Formula  Symmetry  Functional  Result
Ba2AgSb  Amm2  r²SCAN+rVV10  electric field gradient V_zz at Ag 12.8 ×10²¹ V/m²; EFG asymmetry parameter η at the Ag site 0.18; electric field gradient V_zz at Sb -12.5 ×10²¹ V/m²; magnitude of C_Q(Sb) 164 MHz; highest nuclear quadrupole resonance frequency of antimony 49.0 MHz
GaBeI₃  Ama2  r²SCAN+rVV10  electric field gradient V_zz at Be -0.33 ×10²¹ V/m²; EFG asymmetry parameter η at the Be site 0.31; magnitude of C_Q(Be) 0.418 MHz; highest nuclear quadrupole resonance frequency of beryllium 0.212 MHz; electric field gradient V_zz at Ga -1.22 ×10²¹ V/m²; EFG asymmetry parameter η at the Ga site 0.45
Au₂Mg₃Sr₂  C2/m  DFT (r2SCAN)  electric field gradient V_zz at Sr -4.64 ×10²¹ V/m²; EFG asymmetry parameter η at the Sr site 0.69; magnitude of C_Q(Sr) 34.2 MHz; highest nuclear quadrupole resonance frequency of strontium 5.48 MHz
CoMg₂SrH₈  P3̄m1  DFT (r2SCAN)  electric field gradient V_zz at Sr -0.52 ×10²¹ V/m²; EFG asymmetry parameter η at the Sr site 0.00; magnitude of C_Q(Sr) 3.81 MHz; highest nuclear quadrupole resonance frequency of strontium 0.636 MHz; electric field gradient V_zz at Mg -0.89 ×10²¹ V/m²; EFG asymmetry parameter η at the Mg site 0.00
W₂Se₃S  P6̄m2  r²SCAN+rVV10  electric field gradient V_zz at S -5.56 ×10²¹ V/m²; EFG asymmetry parameter η at the S site 0.00; magnitude of C_Q(S) 9.32 MHz; highest nuclear quadrupole resonance frequency of sulfur 4.66 MHz
La3Rh4Ge4  I-43m  DFT (r2SCAN)  electric field gradient V_zz at Ge -12.0 ×10²¹ V/m²; EFG asymmetry parameter η at the Ge site 0.00; magnitude of C_Q(Ge) 56.7 MHz; highest nuclear quadrupole resonance frequency of germanium 9.46 MHz
UCd₂PbO₆  R3̄  DFT (r2SCAN)  electric field gradient V_zz at O 2.56 ×10²¹ V/m²; EFG asymmetry parameter η at the O site 0.75; magnitude of C_Q(O) 1.58 MHz; highest nuclear quadrupole resonance frequency of oxygen 0.437 MHz
CeRhSb  Pnma  DFT (r2SCAN)  electric field gradient V_zz at Rh 5.57 ×10²¹ V/m²; EFG asymmetry parameter η at the Rh site 0.56; electric field gradient V_zz at Sb 7.16 ×10²¹ V/m²; EFG asymmetry parameter η at the Sb site 0.02; magnitude of C_Q(Sb) 94.0 MHz; highest nuclear quadrupole resonance frequency of antimony 28.2 MHz
Cu₅Sc₄Sr  P4/mmm  DFT (r2SCAN)  electric field gradient V_zz at Sr -10.3 ×10²¹ V/m²; EFG asymmetry parameter η at the Sr site 0.00; magnitude of C_Q(Sr) 76.1 MHz; highest nuclear quadrupole resonance frequency of strontium 12.7 MHz
0D Cs₃Sb₂I₉  -  r²SCAN+rVV10  electric field gradient V_zz at Sb -3.65 ×10²¹ V/m²; EFG asymmetry parameter η at the Sb site 0.00; magnitude of C_Q(Sb) 47.9 MHz; highest nuclear quadrupole resonance frequency of antimony 14.4 MHz
Mg₁₁LaLi  C2/m  DFT (r2SCAN)  electric field gradient V_zz at Li -0.06 ×10²¹ V/m²; EFG asymmetry parameter η at the Li site 0.11; magnitude of C_Q(Li) 0.056 MHz; highest nuclear quadrupole resonance frequency of lithium 0.028 MHz; electric field gradient V_zz at La 3.62 ×10²¹ V/m²; EFG asymmetry parameter η at the La site 0.30
SnAg₂Te₂Se  Cmc2₁  r²SCAN+rVV10  electric field gradient V_zz at Ag -2.25 ×10²¹ V/m²; EFG asymmetry parameter η at the Ag site 0.97; electric field gradient V_zz at Sn -12.6 ×10²¹ V/m²; EFG asymmetry parameter η at the Sn site 0.57; electric field gradient V_zz at Te 48.8 ×10²¹ V/m²; EFG asymmetry parameter η at the Te site 0.02